Calculated properties

triclinic K5Mo11O31 (#1) by r2SCAN+U (remark: the magnetic order is undecided) => net magnetic moment 4.69 μB/formula unit
monoclinic Eu2(CN2)Cl2 (#12) by r2SCAN meta-GGA => net magnetic moment 14.0 μB/formula unit
monoclinic MgFeVO5 (#15) by r2SCAN meta-GGA => net magnetic moment 0.00 μB/formula unit
tetragonal CoPt2Cu (#139) by DFT (PBEsol) (remark: another spin order may be lower) => net magnetic moment 2.51 μB/formula unit
Ni2ScSbO6 (R3) by r2SCAN+U => net magnetic moment 0.00 μB/formula unit
rhombohedral La2Al17 (#166) by r2SCAN meta-GGA => net magnetic moment 0.00 μB/formula unit
monoclinic Y3WN5 (#11) by r2SCAN meta-GGA => net magnetic moment 0.00 μB/formula unit
monoclinic NaOsSiO5 (#15) by HSE06 hybrid DFT => net magnetic moment 0.00 μB/formula unit
monoclinic EuIn2O4 (#12) by DFT (PBEsol) (remark: another spin order may be lower) => net magnetic moment 6.52 μB/formula unit
θ-Fe4Al13 (C2/m) by LAK (remark: in its own antiferromagnetic order) => net magnetic moment 0.00 μB/formula unit
orthorhombic VSe5 (#63) by r2SCAN+rVV10 => net magnetic moment 0.00 μB/formula unit
monoclinic LaSc3S6 (#12) by r2SCAN meta-GGA => net magnetic moment 0.00 μB/formula unit
cubic RbOs2O6 (#227) by r2SCAN meta-GGA => net magnetic moment 0.00 μB/formula unit
monoclinic Li4Sr2CaSi2N6 (#12) by r2SCAN meta-GGA => net magnetic moment 0.00 μB/formula unit
LiZn2V3O8 (C2/m) by r2SCAN+rVV10 => net magnetic moment 0.00 μB/formula unit
trigonal K2BaMg(PO4)2 (#164) by HSE06 hybrid DFT => net magnetic moment 0.00 μB/formula unit
rhombohedral Nb3Mo3CoAg (#146) by DFT (PBE) (remark: another spin order may be lower) => net magnetic moment 1.36 μB/formula unit
Zr4Mn3Fe3Co2 (R-3m) by r2SCAN meta-GGA => net magnetic moment 14.65 μB/formula unit
monoclinic Na2CdSnS4 (#10) by r2SCAN+rVV10 => net magnetic moment 0.00 μB/formula unit
Li4MnGeO6 (C2) by r2SCAN+U => net magnetic moment 0.00 μB/formula unit
Heusler Pd2MnSn by PBE0 => net magnetic moment 4.63 μB/formula unit
beta-FeB (#62) by DFT (PBEsol) => net magnetic moment 1.12 μB/formula unit
hexagonal Mn10Sn3Ge3 (#189) by r2SCAN meta-GGA => net magnetic moment 33.59 μB/formula unit
orthorhombic PbNb2F11 (#72) by r2SCAN meta-GGA => net magnetic moment 1.00 μB/formula unit
monoclinic La2Cu7Ga3 (#10) by r2SCAN meta-GGA => net magnetic moment 0.00 μB/formula unit
Fe6Co4NiPt (C2/m) by DFT (PBEsol) (remark: another spin order may be lower) => net magnetic moment 23.14 μB/formula unit
cubic Ta7W (#229) by r2SCAN+rVV10 => net magnetic moment 0.00 μB/formula unit
tetragonal Cs2KMoBr4Cl2 (#139) by optPBE-vdW (remark: another spin order may be lower) => net magnetic moment 3.0 μB/formula unit
CsMn2P2 (I4/mmm) by SCAN (remark: other calculations of this phase find no net moment) => net magnetic moment 4.27 μB/formula unit
monoclinic MnTa3O6 (#12) by r2SCAN meta-GGA => net magnetic moment 0.00 μB/formula unit
trigonal TaMoCo4 (#164) by PBEsol+SOC => net magnetic moment 2.86 μB/formula unit
PbGe2O6 (P-31m) by r2SCAN+rVV10 => net magnetic moment 0.00 μB/formula unit